Crystal	Space group	Theory	Remark	Magnetic moment per formula unit [μB]
trigonal LiTiO<sub>4</sub>B	P3c1	r2SCAN meta-GGA	-	0.00
trigonal Ti<sub>8</sub>CaNa<sub>7</sub>Te<sub>16</sub>	P-3m1	r2SCAN meta-GGA	the magnetic order is undecided	9.00
trigonal Ga<sub>7</sub>Hf<sub>10</sub>	P-31m	r2SCAN meta-GGA	-	0.00
beta-manganese orthogermanate	-	r2SCAN meta-GGA	-	0.00
GdAgSb2	P4/nmm	r2SCAN meta-GGA	the magnetic order is undecided	0.00
BaAgGa6	P4/mmm	r2SCAN meta-GGA	-	0.00
weberite-type InNiNa<sub>2</sub>F<sub>7</sub>	Pnma	r2SCAN+U	-	0.00
hexagonal Ga<sub>3</sub>Mo<sub>2</sub>Ti<sub>3</sub>H	P6<sub>3</sub>/mcm	r2SCAN meta-GGA	the magnetic order is undecided	0.54
orthorhombic FeMnP<sub>2</sub>	Pmc2<sub>1</sub>	r2SCAN meta-GGA	-	0.00
monoclinic Mo<sub>2</sub>TiC<sub>2</sub>	C2/c	r2SCAN+rVV10	-	0.00
LaMgRh3Si	P-6m2	r2SCAN meta-GGA	-	0.00
orthorhombic tin(II) selenide	Ama2	r2SCAN+rVV10	-	0.00